Computed values

[r²SCAN+U] CrVO4 [C2/m]: unit cell volume (24 atoms) = 271.7 Å³
[r²SCAN+D4] Mo2PoO8 [P-3m1]: unit cell volume (Z = 1) = 168.4 Å³